DFT-r2SCAN gives Ba2TiSiN4 (Pca21, orthorhombic) a ΔHf of -1.4 eV atom⁻¹. SevenNet-l3i5 (machine-learned potential) predicts that RhCo5 (C2/m, monoclinic) has a ΔHf of 0.0 eV atom⁻¹. SOGGA gives Sr2ZnCd3Ge2Si2 (C2) a ΔHf of -0.3 eV atom⁻¹. PET-OMATPES (a learned potential that was trained on r2SCAN), at its own relaxed structure and not DFT's gives AlB2-type TaB2 (P6/mmm, hexagonal) a ΔHf of -0.7 eV atom⁻¹. Measurements on it find a formation enthalpy of -209.2 kJ/mol, or -0.72274 eV/atom (298 K). LAK predicts that V3CN2 (Amm2) (remark: doubtful: it includes the strain energy of another functional's geometry) has a ΔHf of -0.8 eV atom⁻¹. DFT-r2SCAN predicts that Ce8TiS17 (C2/m, monoclinic) has a ΔHf of -2.1 eV atom⁻¹. r2SCAN+rVV10 predicts that Ti3Se5Te (P3m1, trigonal) has a ΔHf of -1.2 eV atom⁻¹. DFT-r2SCAN predicts that BaLa5Ga3 (P21/c, monoclinic) has a ΔHf of -0.5 eV atom⁻¹.